Compound	Symmetry	Method	Result
CsSnF3	Cc	r2SCAN+rVV10	cell volume 423.0 Å³; number of atoms in the cell 20; volume per atom 21.15 Å³
Mg2Sn3Se8	P213	r2SCAN+rVV10	cell volume 1347 Å³; number of atoms in the cell 52
TaVPd2Al2	P-4m2	HSEsol+SOC	cell volume 101.2 Å³; number of atoms in the cell 6; volume per atom 16.86 Å³
IrPS	P213	r2SCAN+rVV10	cell volume 180.7 Å³; number of formula units Z 4
Mg2GePbP4	I-4	HSE	cell volume 384.3 Å³; number of atoms in the cell 16
La3ScZn4	P4/mmm	r²SCAN	cell volume 194.0 Å³; number of atoms in the cell 8
TiNbGe	P4/nmm	optB88-vdW	cell volume 99.77 Å³; number of atoms in the cell 6
Rb2CdI4	I4/mmm	GGA-PBEsol	cell volume 621.2 Å³; number of formula units Z 2
Ti2NiPtGe2	P-4m2	PET-OMAD-S (machine-learned potential)	cell volume 95.89 Å³; number of atoms in the cell 6
Be3Hg2ZnS6	P3m1	r²SCAN	cell volume (12 atoms) 224.5 Å³; volume per atom 18.71 Å³
NbFe4Au	F-43m	MACE-MPA-0 (machine-learned potential)	cell volume 321.9 Å³; number of atoms in the cell 24
In2SnPb	F222	GGA-PBEsol	cell volume 433.7 Å³; number of formula units Z 4
cubic perovskite BaTiO3	-	PET-OMAD-S+D3(BJ) (machine-learned potential)	cell volume 61.48 Å³; number of atoms in the cell 5
TaWAl6	Cmmm	GGA-PBEsol	cell volume (16 atoms) 243.4 Å³
Li2SiSO6	R3	GGA-PBEsol	cell volume (hexagonal axes, 30 atoms) 252.2 Å³; volume per atom 8.405 Å³
Zn2HgSe2Te	Cm	Stillinger-Weber (force field)	cell volume 311.5 Å³; number of formula units Z 2; volume per atom 25.96 Å³